Mg₃Ni₂₀P₆ (Fm3̄m) | r2SCAN | absorption cross section per unit volume of a small sphere in water from 400 to 700 nm: 18 μm²/μm³ | absorption cross section per unit volume of a small sphere in water from 700 to 1350 nm: 4.6 μm²/μm³
Ba5I2O12 (Pnma) | r2SCAN+SOC | SOC-induced valence-band spin splitting: 0.00 meV | VB spin-splitting coefficient α: 0.00 eV Å | spin splitting Δ_CB: 0.00 meV | conduction-band spin-splitting constant α: 0.00 eV Å
La₄Ag₃Sn (I4/mmm) | r2SCAN | net spin magnetic moment including spin–orbit interaction: 0.84 μB per formula unit
Ca₂AsI (R3̄m) | r2SCAN+rVV10 | net magnetic moment μ: 0.00 μB/atom